{"compound": "Li3SrFeN3", "space_group": "No. 148", "method": "r2SCAN+SOC", "orbital moment of Fe for c-axis magnetisation [μ_B]": -0.015, "mL(N) with spins along the a direction [μ_B]": 0.001}
{"compound": "V2AlSb3", "space_group": "No. 115", "method": "r2SCAN+SOC", "mL(V) with spins along the a direction [μ_B]": -0.003}
{"compound": "ScMnSb2", "space_group": "No. 129", "method": "r2SCAN+SOC", "mL(Sc) with spins along the a direction [μ_B]": -0.002}
{"compound": "Mg4NiRh5", "space_group": "P4/mmm", "method": "r2SCAN+SOC", "orbital moment of Ni for c-axis magnetisation [μ_B]": 0.091, "mL(Ni) with spins along the a direction [μ_B]": 0.079}
{"compound": "Sc2Co2Si", "space_group": "No. 15", "method": "r2SCAN+SOC", "m_orb(Sc) for M ∥ b [μ_B]": -0.001, "m_orb(Co) for M ∥ b [μ_B]": 0.036}
{"compound": "Na3CoF7", "space_group": "Cm", "method": "r2SCAN+SOC", "orbital magnetic moment of cobalt with spins along [4 0 −3] [μ_B]": 0.002, "μ_orb of Co (spins ∥ [0.60 0 1]) [μ_B]": 0.047}
{"compound": "Mn6RhPt", "space_group": "No. 123", "method": "r2SCAN+SOC", "mL(Rh) with spins along the a direction [μ_B]": 0.016, "mL(Pt) with spins along the a direction [μ_B]": 0.027, "orbital moment of Pt for c-axis magnetisation [μ_B]": 0.019}
{"compound": "LaTa2Co9", "space_group": "No. 166", "method": "r2SCAN+SOC", "mL(Ta) with spins along the a direction [μ_B]": -0.012}
{"compound": "Zr5MnAs3", "space_group": "No. 193", "method": "r2SCAN+SOC", "orbital moment of Mn for c-axis magnetisation [μ_B]": 0.013}
{"compound": "Hf6MnAl2", "space_group": "No. 189", "method": "r2SCAN+SOC", "orbital magnetic moment of manganese with spins along [120] [μ_B]": -0.048}
{"compound": "kanonaite (MnAlSiO5)", "method": "r2SCAN+SOC", "mL(Mn) with spins along the a direction [μ_B]": -0.017}
{"compound": "Sr2CeCrO6", "space_group": "No. 14", "method": "r2SCAN+SOC", "m_orb(Ce) for M ∥ b [μ_B]": -0.008, "m_orb(Cr) for M ∥ b [μ_B]": -0.034}
{"compound": "MnCo2Ni8", "space_group": "No. 12", "method": "r2SCAN+SOC", "m_orb(Co) for M ∥ b [μ_B]": 0.074}
{"compound": "CrRh4Ir", "space_group": "No. 65", "method": "r2SCAN+SOC", "m_orb(Cr) for M ∥ b [μ_B]": 0.044}
{"compound": "YCrC2", "space_group": "No. 194", "method": "r2SCAN+SOC", "orbital moment of Cr for c-axis magnetisation [μ_B]": -0.027, "mL(Cr) with spins along the a direction [μ_B]": -0.011}
{"compound": "V6GaSb", "space_group": "No. 200", "method": "r2SCAN+SOC", "m_orb(V) for M ∥ b [μ_B]": -0.007, "orbital moment of V for c-axis magnetisation [μ_B]": -0.006}
{"compound": "Zr3FeIr2", "space_group": "No. 65", "method": "r2SCAN+SOC", "orbital moment of Fe for c-axis magnetisation [μ_B]": 0.034}
{"compound": "Rb2NiMnS4", "space_group": "No. 70", "method": "r2SCAN+SOC", "m_orb(Ni) for M ∥ b [μ_B]": 0.071}
{"compound": "La2Mn2C3", "space_group": "No. 12", "method": "r2SCAN+SOC", "orbital magnetic moment of manganese with spins along [401] [μ_B]": -0.001}
{"compound": "Fe6Ge2N", "space_group": "P4/mmm", "method": "r2SCAN+SOC", "mL(N) with spins along the a direction [μ_B]": 0.000}
{"compound": "Ca2CoCu3Ge4", "space_group": "No. 115", "method": "r2SCAN+SOC", "orbital moment of Co for c-axis magnetisation [μ_B]": 0.076, "mL(Co) with spins along the a direction [μ_B]": 0.075}
{"compound": "C5H5CuN3O5", "space_group": "No. 62", "method": "r2SCAN+SOC", "m_orb(Cu) for M ∥ b [μ_B]": 0.021, "orbital moment of Cu for c-axis magnetisation [μ_B]": 0.047}
{"compound": "CoNi2PdN", "space_group": "No. 123", "method": "r2SCAN+SOC", "orbital moment of Ni for c-axis magnetisation [μ_B]": 0.038, "orbital moment of N for c-axis magnetisation [μ_B]": 0.000, "mL(Ni) with spins along the a direction [μ_B]": 0.038}
{"compound": "Ni2ZrSi", "space_group": "P63/mmc", "method": "r2SCAN+SOC", "orbital moment of Ni for c-axis magnetisation [μ_B]": 0.008, "mL(Ni) with spins along the a direction [μ_B]": 0.005}
{"compound": "antiperovskite tetracobalt nitride", "method": "r2SCAN+SOC", "mL(N) with spins along the a direction [μ_B]": 0.002}
{"compound": "Y2CoZnC", "space_group": "P4/mmm", "method": "r2SCAN+SOC", "orbital moment of Co for c-axis magnetisation [μ_B]": 0.061, "mL(Co) with spins along the a direction [μ_B]": 0.042}
{"compound": "MgVP2O7", "space_group": "No. 5", "method": "r2SCAN+SOC", "m_orb(V) for M ∥ b [μ_B]": -0.029}
{"compound": "Sc4Co2RhGa", "space_group": "No. 166", "method": "r2SCAN+SOC", "orbital moment of Co for c-axis magnetisation [μ_B]": 0.050, "mL(Co) with spins along the a direction [μ_B]": 0.050}
{"compound": "TiVMoMn", "space_group": "No. 99", "method": "r2SCAN+SOC", "orbital moment of V for c-axis magnetisation [μ_B]": -0.022, "orbital moment of Mo for c-axis magnetisation [μ_B]": -0.013, "mL(V) with spins along the a direction [μ_B]": -0.025}
{"compound": "TlYCrCl6", "space_group": "No. 5", "method": "r2SCAN+SOC", "μ_orb of Cr (spins ∥ [1 0 −0.72]) [μ_B]": -0.031}
{"compound": "TlMgVCl6", "space_group": "No. 15", "method": "r2SCAN+SOC", "m_orb(V) for M ∥ b [μ_B]": -0.035}
{"compound": "FeNi", "space_group": "No. 187", "method": "r2SCAN+SOC", "orbital moment of Ni for c-axis magnetisation [μ_B]": 0.046, "mL(Ni) with spins along the a direction [μ_B]": 0.048}